Calculated properties

Compound	Symmetry	Theory	Result
BaAlSiH	P3m1	PET-OMAD-S (machine-learned potential)	linear CTE α_avg (300 K) 13.21 ppm/K; Grüneisen parameter at 300 K 1.214; Cp (300 K) 75.08 J/(mol K); S(298.15 K) 98.24 J/(mol K)
CdZn2Se3	I-4m2	PET-OMAD-S (machine-learned potential)	lowest zone-centre optic mode frequency (negative when imaginary) 48.31 cm⁻¹; linear CTE α_avg (300 K) 7.551 ppm/K; Grüneisen parameter at 300 K 0.799; Cp (300 K) 143.76 J/(mol K); S(298.15 K) 232.62 J/(mol K)